formula	space group	system	functional	remark	result	expt.
AlY	Cmcm, orthorhombic	-	r2SCAN	-	Curie transition temperature 74 K; mean-field transition temperature TMF 83 K; asymptotic Curie temperature 83 K; spin-wave bandwidth 189 meV	-
wurtzite GaN	P63mc, hexagonal	C at the Ga position next to the N vacancy (C(Ga)–V(N))	r2SCAN	C_Ga–v_N can rearrange into a lower defect	metastable (+4/+3) defect level above the top of the valence band -0.04 eV; metastable (+3/+2) defect level above the top of the valence band -0.19 eV	-
PaPu2Rb2S6	C2/m, monoclinic	-	r2SCAN+rVV10	-	average partial charge on rubidium by Bader partitioning 0.82 e; average partial charge on protactinium by Bader partitioning 2.24 e; average partial charge on plutonium by Bader partitioning 1.82 e; average partial charge on sulfur by Bader partitioning -1.26 e	-
Ba2CaZn11	Immm, orthorhombic	-	SevenNet-0 (machine-learned potential)	-	formation energy per atom -0.21 eV per atom	-
Bi5Gd3O12	I-43m, cubic	-	r2SCAN	-	mean Bader basin volume V_Bader of Gd 14.5 Å^3; mean Bader basin volume V_Bader of Bi 24.5 Å^3; mean Bader basin volume V_Bader of O 14.5 Å^3	-
CaLaP2Pd2	P-3m1, trigonal	-	r2SCAN	-	calculated band gap 0.00 eV	-
wurtzite CuI	P63mc	-	r2SCAN+rVV10	-	formation energy per atom -0.17 eV per atom	CuI (F-43m): formation enthalpy -67.8 kJ/mol (298.15 K)
F6KRu	R-3, rhombohedral	-	PBEsol	-	average volume per atom 14.8 Å^3/atom	-
GeSe3Tl2	P-1, triclinic	Mn at the Ge position (Mn(Ge))	r2SCAN+rVV10 with HSE06 band edges	-	(+1/0) defect level above the top of the valence band 0.18 eV; (+1/0) defect level below the bottom of the conduction band 1.42 eV; (0/−1) defect level above the top of the valence band 0.36 eV; (0/−1) defect level below the bottom of the conduction band 1.24 eV; (−1/−2) defect level above the top of the valence band 0.71 eV; (−1/−2) defect level below the bottom of the conduction band 0.89 eV	-
HfSeTe	C2/m, monoclinic	-	r2SCAN+rVV10 shifted to the HSE06 gap	-	n∞ 3.58; high-frequency dielectric constant 12.9; refractive index at 589 nm 4.08; long-wavelength refractive-index anisotropy 0.883; birefringence value (Δn) at λ = 589 nm 1.724; threshold energy for direct absorption of 1 per micrometer 1.10 eV	-
a-As9Sb7Se65Si19	-	-	r2SCAN with HSE06's shift	a learned potential made the glass	refractive index at 1550 nm 2.414	-
Hf3NbZn8	R3m, rhombohedral	-	r2SCAN	-	D(EF) with spin-orbit interaction 0.49 per eV per atom; E_coh (SOC) 3.28 eV per atom	-
Br3ClCuRb2	Amm2, orthorhombic	at the lattice parameters of Rb2AgBr3Cl	HSE06	-	lowest ω_opt(Γ) (< 0 if imaginary) 31.61 cm-1	-
Hf2N2O	P21/m	-	HSE06	-	calculated largest energy gap near the Fermi level 2.290 eV; calculated electronic gap between occupied and empty levels 2.290 eV	-
GeSi4O2S4	I-4m2	carriers: both	a thermal average over PBEsol's bands (fitted to HSE06's)	-	m*_cond (electrons, HSE06 bands) 0.564 m_e; hole transport effective mass m*σ from HSE06 bands 0.957 m_e	-
MnFeZn	I4mm	-	r2SCAN	-	product of resistivity and electron mean free path along the least favourable axis 14.5 ×10⁻¹⁶ Ω m²; spin polarization P of the electric current 63 %	-
K2TcBr2Cl4	C2/m	-	r2SCAN+rVV10 shifted to the HSE06 gap	-	threshold energy for direct absorption of 1 per micrometer 3.28 eV; calculated blueshift of the absorption onset from the bandgap 0.15 eV; threshold energy for direct absorption of 10 per micrometer 3.32 eV; direct absorption coefficient at 589 nm 0.00 per μm; ideal solar cell efficiency for a 0.5 μm thick absorber with direct absorption only 2.2 %	-
Y2Ir9B6	P6/mmm	-	r2SCAN	-	average imaginary part of the interband relative permittivity (800–2500 nm) 18	-
K2Na3O6Os	C2/m, monoclinic	-	r2SCAN	-	average partial charge on potassium by Bader partitioning 0.82 e; average partial charge on sodium by Bader partitioning 0.88 e; average partial charge on osmium by Bader partitioning 2.73 e; average partial charge on oxygen by Bader partitioning -1.17 e	-
Mg4ZnO5	C2/m	-	r2SCAN	-	convex hull distance ΔE_hull 18 meV atom⁻¹; atomisation energy per atom 4.94 eV per atom; ρ_calc 4.30 g/cc	-
orthorhombic perovskite InO3Pr	-	T = 300 K	r2SCAN	-	median mean free path of heat carriers 36 nm; median group velocity vg of the heat carriers 2.7 km s⁻¹; thermal-conductivity-weighted median phonon lifetime 13 ps	-
calcium cyanamide (11-20) covered by rhombohedral barium titanate (11-20)	-	-	r2SCAN+rVV10 with HSE06 band edges	-	valence band offset of the film with respect to the substrate -1.20 eV; conduction band offset of the film with respect to the substrate -2.39 eV	-
CN2Zn	R-3m, rhombohedral	p-type conduction	r2SCAN + SOC	-	absolute Seebeck coefficient S(T = 600 K) at doping level N = 1e+18 cm⁻³ 792 μV K⁻¹; absolute Seebeck coefficient S(T = 600 K) at doping level N = 1e+19 cm⁻³ 593 μV K⁻¹; absolute Seebeck coefficient S(T = 600 K) at doping level N = 1e+20 cm⁻³ 395 μV K⁻¹; absolute Seebeck coefficient S(T = 600 K) at doping level N = 1e+21 cm⁻³ 197 μV K⁻¹	-
MgSe	P42/mnm, tetragonal	-	r2SCAN	-	average volume per atom 27.4 Å^3/atom	-
BaIrO3	R-3m	-	r2SCAN	-	11 component of the elastic stiffness tensor in Voigt notation 176 GPa; 12 component of the elastic stiffness tensor in Voigt notation 90.1 GPa; 13 component of the elastic stiffness tensor in Voigt notation 80.3 GPa; 33 component of the elastic stiffness tensor in Voigt notation 231 GPa; 44 component of the elastic stiffness tensor in Voigt notation 30.8 GPa; 14 component of the elastic stiffness tensor in Voigt notation -2.4 GPa	-
BaCaMgSb2	Cmc21, orthorhombic	-	HSE06 + SOC	-	Seebeck coefficient S of the undoped material at 900 K -73 μV K⁻¹	-
SrMg2Pd2	I4/mmm	-	r2SCAN	-	average volume per atom 22.1 Å^3/atom	-
β-Al1.5In0.5O3/β-Al0.5In0.25Ga1.25O3 interface, coherently strained to (010)-oriented β-Al0.5Ga1.5O3	-	-	a dielectric-dependent hybrid + SOC	-	conduction band offset of the second layer with respect to the first layer -0.561 eV; calculated bandgap of the first layer 6.152 eV; calculated bandgap of the second layer 5.213 eV	-
C8H10N2O4	P-1	-	r2SCAN+rVV10	-	electron effective mass in a direction tilted 3 degrees from the c axis 3.3 m_e; electron effective mass along a direction 4° from [100] 6.3 m_e; me* at 4° from the (010) plane normal 22 m_e	-
Ag2CuFrTe2	C2/m, monoclinic	-	GAM	doubtful: it relaxed to a cell whose proportions differ from the given one's by over 8%	harmonic mean of the directional hole effective masses 0.716 m_e; G_VRH 6.17 GPa; aggregate Young's modulus Y (VRH) 15.79 GPa; νH 0.280; aggregate compressional wave velocity VP 2.011 km s⁻¹	-
SiTe	Cmc21	-	r2SCAN	-	G 14 GPa; modulus of elasticity 35 GPa	-
YCuO3	R-3c	+1.6% biaxial strain in the (0001) plane	PBEsol+DMFT	-	highest long-lived on-site d-electron moment in the paramagnetic (PM) phase 0.125 Bohr magnetons; maximum instantaneous local moment of a d shell 0.944 Bohr magnetons; quasi-particle mass in units of the bare band mass 1.342	-